Calculated properties

Crystal & Space group & Method & Result \\
\hline
Nd$_{2}$Ni$_{12}$As$_{7}$ & P-6 & r2SCAN & Nd 5d PDOS at E$_{F}$ (states/eV/Nd atom) 0.46; Ni 3d PDOS at E$_{F}$ (states/eV/Ni atom) 0.55; As 4s PDOS at E$_{F}$ (states/eV/As atom) 0.022; As 4p PDOS at E$_{F}$ (states/eV/As atom) 0.26 \\
BiCu$_{6}$Se$_{6}$ & Pnma & r2SCAN & Bi 6s PDOS at E$_{F}$ (states/eV/Bi atom) 0.013; Bi 6p PDOS at E$_{F}$ (states/eV/Bi atom) 0.060; Cu 3d PDOS at E$_{F}$ (states/eV/Cu atom) 0.26; Se 4p PDOS at E$_{F}$ (states/eV/Se atom) 0.32 \\
TlCu$_{2}$Se$_{2}$ & I4/mmm & r2SCAN & Tl 6s PDOS at E$_{F}$ (states/eV/Tl atom) 0.056; Tl 6p PDOS at E$_{F}$ (states/eV/Tl atom) 0.069; Cu 3d PDOS at E$_{F}$ (states/eV/Cu atom) 0.38; Se 4p PDOS at E$_{F}$ (states/eV/Se atom) 0.62 \\
Sc$_{6}$MgNi$_{2}$ & Immm & r2SCAN & Sc 3d PDOS at E$_{F}$ (states/eV/Sc atom) 1.32; Ni 3d PDOS at E$_{F}$ (states/eV/Ni atom) 0.36 \\
Y$_{2}$CoIn & P4/mmm & r2SCAN & Y 4d PDOS at E$_{F}$ (states/eV/Y atom) 0.49; Co 3d PDOS at E$_{F}$ (states/eV/Co atom) 0.26; In 5s PDOS at E$_{F}$ (states/eV/In atom) 0.023; In 5p PDOS at E$_{F}$ (states/eV/In atom) 0.34 \\
K$_{2}$Na$_{2}$W$_{3}$MoO$_{12}$ & Amm2 & r²SCAN+U & W 5d PDOS at E$_{F}$ (states/eV/W atom) 0.17; Mo 4d PDOS at E$_{F}$ (states/eV/Mo atom) 0.34; O 2p PDOS at E$_{F}$ (states/eV/O atom) 0.025 \\
La$_{6}$SiBi$_{2}$Te$_{3}$ & C2/m & r²SCAN+rVV10 & Te 5p PDOS at E$_{F}$ (states/eV/Te atom) 0.058 \\
La$_{2}$Co$_{3}$PdAs$_{4}$ & P-4m2 & r2SCAN & La 5d PDOS at E$_{F}$ (states/eV/La atom) 0.36; La 4f PDOS at E$_{F}$ (states/eV/La atom) 0.082; Co 3d PDOS at E$_{F}$ (states/eV/Co atom) 0.57; Pd 4d PDOS at E$_{F}$ (states/eV/Pd atom) 0.19; As 4s PDOS at E$_{F}$ (states/eV/As atom) 0.024; As 4p PDOS at E$_{F}$ (states/eV/As atom) 0.19 \\
Ba$_{2}$MgPtO$_{6}$ & Fm-3m & r2SCAN & Ba 5d PDOS at E$_{F}$ (states/eV/Ba atom) 0.063; Pt 5d PDOS at E$_{F}$ (states/eV/Pt atom) 0.88; O 2p PDOS at E$_{F}$ (states/eV/O atom) 0.29 \\
Zr2AgGe2 & P4/mbm & r2SCAN & Zr 4d PDOS at E$_{F}$ (states/eV/Zr atom) 0.57; Ag 4d PDOS at E$_{F}$ (states/eV/Ag atom) 0.044; Ge 4s PDOS at E$_{F}$ (states/eV/Ge atom) 0.006; Ge 4p PDOS at E$_{F}$ (states/eV/Ge atom) 0.099 \\
Ag$_{4}$Au$_{4}$Sb & I4/mmm & r2SCAN & Ag 4d PDOS at E$_{F}$ (states/eV/Ag atom) 0.051; Au 5d PDOS at E$_{F}$ (states/eV/Au atom) 0.080; Sb 5s PDOS at E$_{F}$ (states/eV/Sb atom) 0.064; Sb 5p PDOS at E$_{F}$ (states/eV/Sb atom) 0.60 \\
Sc$_{4}$FeRh$_{5}$ & P4/mmm & r2SCAN & Sc 3d PDOS at E$_{F}$ (states/eV/Sc atom) 0.21; Fe 3d PDOS at E$_{F}$ (states/eV/Fe atom) 0.63; Rh 4d PDOS at E$_{F}$ (states/eV/Rh atom) 0.23 \\
Ti$_{3}$Rh$_{2}$Si$_{3}$ & Cmcm & r2SCAN & Ti 3d PDOS at E$_{F}$ (states/eV/Ti atom) 1.19; Rh 4d PDOS at E$_{F}$ (states/eV/Rh atom) 0.46; Si 3p PDOS at E$_{F}$ (states/eV/Si atom) 0.16 \\
Sc$_{2}$CoAl$_{3}$ & P6$_{3}$/mmc & r2SCAN & Sc 3d PDOS at E$_{F}$ (states/eV/Sc atom) 0.30; Co 3d PDOS at E$_{F}$ (states/eV/Co atom) 0.32; Al 3p PDOS at E$_{F}$ (states/eV/Al atom) 0.098 \\
Gd$_{3}$Pt & Pnma & r2SCAN & Gd 5d PDOS at E$_{F}$ (states/eV/Gd atom) 0.87; Gd 4f PDOS at E$_{F}$ (states/eV/Gd atom) 0.030; Pt 5d PDOS at E$_{F}$ (states/eV/Pt atom) 0.13 \\
Fe$_{4}$Ni$_{15}$As & P4/mmm & r2SCAN & Fe 3d PDOS at E$_{F}$ (states/eV/Fe atom) 0.25; Ni 3d PDOS at E$_{F}$ (states/eV/Ni atom) 0.66; As 4s PDOS at E$_{F}$ (states/eV/As atom) 0.031; As 4p PDOS at E$_{F}$ (states/eV/As atom) 0.31 \\
Y4P2Te & R-3m & r²SCAN+rVV10 & Y 4d PDOS at E$_{F}$ (states/eV/Y atom) 0.64; P 3p PDOS at E$_{F}$ (states/eV/P atom) 0.041; Te 5s PDOS at E$_{F}$ (states/eV/Te atom) 0.001; Te 5p PDOS at E$_{F}$ (states/eV/Te atom) 0.061 \\
Hf$_{2}$Ni$_{12}$P$_{7}$ & P-6 & r2SCAN & Hf 5d PDOS at E$_{F}$ (states/eV/Hf atom) 0.49; Ni 3d PDOS at E$_{F}$ (states/eV/Ni atom) 0.35; P 3p PDOS at E$_{F}$ (states/eV/P atom) 0.19 \\
UCo4B & P6/mmm & r2SCAN & U 6d PDOS at E$_{F}$ (states/eV/U atom) 0.47; U 5f PDOS at E$_{F}$ (states/eV/U atom) 1.12; Co 3d PDOS at E$_{F}$ (states/eV/Co atom) 0.98; B 2p PDOS at E$_{F}$ (states/eV/B atom) 0.18 \\
CoNi$_{2}$Sb$_{6}$ & P-31m & r2SCAN & Co 3d PDOS at E$_{F}$ (states/eV/Co atom) 0.25; Ni 3d PDOS at E$_{F}$ (states/eV/Ni atom) 0.17; Sb 5s PDOS at E$_{F}$ (states/eV/Sb atom) 0.019; Sb 5p PDOS at E$_{F}$ (states/eV/Sb atom) 0.28 \\
Ba$_{6}$NiAu$_{3}$ & P2$_{1}$/c & r2SCAN & Ba 5d PDOS at E$_{F}$ (states/eV/Ba atom) 0.66; Ni 3d PDOS at E$_{F}$ (states/eV/Ni atom) 0.15; Au 5d PDOS at E$_{F}$ (states/eV/Au atom) 0.025 \\
Ta$_{2}$Mo & I4/mmm & r2SCAN & Ta 5d PDOS at E$_{F}$ (states/eV/Ta atom) 0.70; Mo 4d PDOS at E$_{F}$ (states/eV/Mo atom) 0.96 \\
MgZr2Ir2 & Immm & r2SCAN & Zr 4d PDOS at E$_{F}$ (states/eV/Zr atom) 1.05; Ir 5d PDOS at E$_{F}$ (states/eV/Ir atom) 0.33 \\
RuPdCuGe & F-43m & r2SCAN & Ru 4d PDOS at E$_{F}$ (states/eV/Ru atom) 1.00; Pd 4d PDOS at E$_{F}$ (states/eV/Pd atom) 0.24; Cu 3d PDOS at E$_{F}$ (states/eV/Cu atom) 0.17; Ge 4s PDOS at E$_{F}$ (states/eV/Ge atom) 0.016; Ge 4p PDOS at E$_{F}$ (states/eV/Ge atom) 0.11 \\